Calculated properties

* wurtzite GaP in P63mc, Ga vacancy: r²SCAN with HSE06 band edges (remark: further charges may be stable) E_ZPL (electron capture, initial charge +1) 1.17 eV, relaxation energy for electron capture in charge state +1 0.39 eV, average vibrational quantum for electron capture by a centre of charge +1 16 meV, HR factor S, lower limit (e⁻ capture, charge state +1) 23.6, classical barrier for electron capture by multiphonon emission at a center of charge +1 0.39 eV, peak photon energy emitted if electron capture by the +1 charge state is radiative 0.78 eV
* Na2Li(NH2)3 in P42/m, Li vacancy (V_Li): r²SCAN with HSE06 band edges (remark: further charges may be stable) E_ZPL (electron capture, initial charge 0) 2.35 eV, relaxation energy for electron capture in charge state 0 1.18 eV, average vibrational quantum for electron capture by a centre of charge 0 66 meV, HR factor S, lower limit (e⁻ capture, charge state 0) 17.8, classical barrier for electron capture by multiphonon emission at a center of charge 0 0.29 eV, peak photon energy emitted if electron capture by the 0 charge state is radiative 1.17 eV